{"compound": "C21H15N3O", "space_group": "P-1, No. 2", "method": "r2SCAN+rVV10", "hole band mass in a direction inclined at 7° to [100] [m_e]": 7.2, "effective hole mass along a direction tilted 6° from the normal to the a–b plane [m_e]": 33}
{"compound": "NH3SO3", "space_group": "Pbca, No. 61", "method": "r2SCAN+rVV10", "hole effective mass along b [m_e]": 12}
{"compound": "Cu2SiSeS2", "space_group": "Imm2", "method": "r2SCAN meta-GGA", "hole effective mass along [100] [m_e]": 0.37, "hole effective mass along c [m_e]": 1.3, "hole effective mass along b [m_e]": 15}
{"compound": "K2CuSbCl6", "space_group": "P1, No. 1", "method": "r2SCAN+rVV10", "hole eff. mass (9° from [101]) [m_e]": 1.5, "hole eff. mass (21° from [10−1]) [m_e]": 9.4, "effective hole mass at 17 degrees from the direction perpendicular to the a–c plane [m_e]": 9.5}
{"compound": "RhBr2Cl", "space_group": "Fddd, No. 70", "method": "r2SCAN+rVV10", "hole effective mass along c [m_e]": 3.5, "hole effective mass along b [m_e]": 3.8, "hole effective mass along [100] [m_e]": 6.8}
{"compound": "BaCaAuN", "space_group": "Cmcm, No. 63", "method": "r2SCAN meta-GGA", "hole effective mass along [100] [m_e]": 0.20, "hole effective mass along c [m_e]": 1.1, "hole effective mass along b [m_e]": 1.5}
{"compound": "RbInI2", "space_group": "R-3m, No. 166", "method": "r2SCAN+rVV10", "in-plane (ab) hole effective mass [m_e]": 3.0, "hole effective mass along c [m_e]": 5.2}
{"compound": "CaLa2PtO6", "space_group": "P21/c, No. 14", "method": "r2SCAN meta-GGA", "hole effective mass along b [m_e]": 2.3, "hole effective mass at 10° from the c axis [m_e]": 3.0, "mh at 10° to the (100) plane normal [m_e]": 3.6}
{"compound": "CsCuNpS3", "space_group": "Cmcm, No. 63", "method": "r2SCAN+rVV10", "hole effective mass along [100] [m_e]": 1.7, "hole effective mass along c [m_e]": 2.2, "hole effective mass along b [m_e]": 12}
{"compound": "TiOF", "space_group": "P2/m", "method": "r2SCAN+U", "hole effective mass along b [m_e]": 4.4, "hole eff. mass (7° from [101]) [m_e]": 4.9, "hole eff. mass (25° from [10−1]) [m_e]": 8.9}
{"compound": "Cs3PdH5", "space_group": "P4/mbm, No. 127", "method": "r2SCAN meta-GGA", "in-plane (ab) hole effective mass [m_e]": 0.79, "hole effective mass along c [m_e]": 0.86}
{"compound": "BaCdAsI", "space_group": "R-3m, No. 166", "method": "r2SCAN+rVV10", "in-plane (ab) hole effective mass [m_e]": 0.73, "hole effective mass along c [m_e]": 31}